N12 run on CaF₆Ti (#225), +2% uniaxial strain along [110], other dimensions held finished: average high-frequency dielectric constant = 2.067, directionally averaged long-wavelength refractive index = 1.438
PBEsol run on In₂SSeTe (#9) (remark: doubtful) finished: average high-frequency dielectric constant = 8.733, directionally averaged long-wavelength refractive index = 2.955
EV93 run on AgAuCs₆O₂ (#187) finished: average high-frequency dielectric constant = 4.468, directionally averaged long-wavelength refractive index = 2.114
PBEsol run on Au₂Cs₂Mg₂S₃Se (#8) finished: average high-frequency dielectric constant = 5.097, directionally averaged long-wavelength refractive index = 2.258
PBEsol run on Cs₂LiNaTe₂ (#115) finished: average high-frequency dielectric constant = 4.599, directionally averaged long-wavelength refractive index = 2.145, birefringence Δn (n_e − n_o) = -0.064
r2SCAN run on AsB₂K₆P₂Sb (#1) finished: average high-frequency dielectric constant = 4.300, directionally averaged long-wavelength refractive index = 2.074
PBEsol run on AgCuS₆Sc₂Sn₂ (#8), -1% uniaxial strain along [100] (remark: doubtful) finished: average high-frequency dielectric constant = 12.57, directionally averaged long-wavelength refractive index = 3.545
AM05 run on CaCdK₂Sb₂ (#115) (remark: doubtful) finished: average high-frequency dielectric constant = 8.845, directionally averaged long-wavelength refractive index = 2.974
r2SCAN run on BrClI₂KRb (#1) finished: average high-frequency dielectric constant = 3.176, directionally averaged long-wavelength refractive index = 1.782
PBEsol run on Bi₂NaO₆Sc (#146), -3% biaxial strain in the (0001) plane (remark: doubtful) finished: average high-frequency dielectric constant = 6.430, directionally averaged long-wavelength refractive index = 2.536
r2SCAN run on Al₂Cu₂SSeTe₂ (#5), -1.5% uniaxial strain along [010] (remark: doubtful) finished: average high-frequency dielectric constant = 7.639, directionally averaged long-wavelength refractive index = 2.764
EV93 run on Al5PSb4 (I-4) finished: average high-frequency dielectric constant = 10.29, directionally averaged long-wavelength refractive index = 3.208
PBEsol run on MgTe₄Zn₃ (#215), +1.5% biaxial strain in the (110) plane (remark: doubtful) finished: average high-frequency dielectric constant = 8.168, directionally averaged long-wavelength refractive index = 2.858
PBEsol run on GeO₆SiSr₂ (#4) finished: average high-frequency dielectric constant = 3.124, directionally averaged long-wavelength refractive index = 1.768
r²SCAN+D4 run on AgB₂CuS₄ (#82) finished: average high-frequency dielectric constant = 7.492, directionally averaged long-wavelength refractive index = 2.737, birefringence Δn (n_e − n_o) = -0.101
r²SCAN+D3(BJ)-ATM run on HfMg₃N₆Zr₂ (#12) finished: average high-frequency dielectric constant = 7.527, directionally averaged long-wavelength refractive index = 2.744
r2SCAN run on Ge₂O₈SnZn₂ (#12) finished: average high-frequency dielectric constant = 3.845, directionally averaged long-wavelength refractive index = 1.961
PBEsol run on CdCsCuS₂ (#67) finished: average high-frequency dielectric constant = 5.193, directionally averaged long-wavelength refractive index = 2.279
r²SCAN+D3(BJ)-ATM run on C₄CdHgN₄SSe₃ (#1) finished: average high-frequency dielectric constant = 3.520, directionally averaged long-wavelength refractive index = 1.876
PBEsol run on As₃BeGe₂MgP (#1) (remark: doubtful) finished: average high-frequency dielectric constant = 12.74, directionally averaged long-wavelength refractive index = 3.570
PBEsol run on zinc-blende OSr finished: average high-frequency dielectric constant = 3.429, directionally averaged long-wavelength refractive index = 1.852, birefringence Δn (n_e − n_o) = 0.000 [experiment: OSr (rock-salt, Fm-3m): electronic permittivity = 3.2, refractive index = 1.87 (at 589 nm)]
AM05 run on Ba3SrO4 (Pm-3m) finished: average high-frequency dielectric constant = 4.122, directionally averaged long-wavelength refractive index = 2.030, birefringence Δn (n_e − n_o) = 0.000
PBEsol run on Ge₃Se₈Sn (#5) (remark: doubtful) finished: average high-frequency dielectric constant = 8.163, directionally averaged long-wavelength refractive index = 2.857
r²SCAN+D3(BJ)-ATM run on Al₃As₂InP₂ (#160), +2% biaxial strain in the (0001) plane, other dimensions held finished: average high-frequency dielectric constant = 8.484, directionally averaged long-wavelength refractive index = 2.913
PBEsol run on BaSrTa2N2O4 (I4mm) (remark: doubtful) finished: average high-frequency dielectric constant = 6.176, directionally averaged long-wavelength refractive index = 2.485
AK13 run on Ba₂F₂Te₂Zn (#115), +2.25% shear strain between [001] and [100] finished: average high-frequency dielectric constant = 4.788, directionally averaged long-wavelength refractive index = 2.188
PBEsol run on AlGa₃Ge₂O₈ (#1) finished: average high-frequency dielectric constant = 3.751, directionally averaged long-wavelength refractive index = 1.937
r²SCAN+D4 run on CsHIRb₃Te (#44), +4.5% shear strain between [100] and [010] finished: average high-frequency dielectric constant = 3.188, directionally averaged long-wavelength refractive index = 1.786
PBEsol run on NaCuAgPS4 (I-4) finished: average high-frequency dielectric constant = 6.808, directionally averaged long-wavelength refractive index = 2.609
r2SCAN run on Ge₂S₂Te (#9) finished: average high-frequency dielectric constant = 5.590, directionally averaged long-wavelength refractive index = 2.364
r²SCAN+D3(BJ)-ATM run on BeK₂P₂Rb₂ (#160) finished: average high-frequency dielectric constant = 4.023, directionally averaged long-wavelength refractive index = 2.006
N12 run on geikielite (MgO₃Ti) (#148), -3.6% uniaxial strain along [1-100], other dimensions held finished: average high-frequency dielectric constant = 4.670, directionally averaged long-wavelength refractive index = 2.161 [experiment: unstrained MgO3Ti (geikielite (hexagonal), R-3): refractive index = 2.19 (mean index)]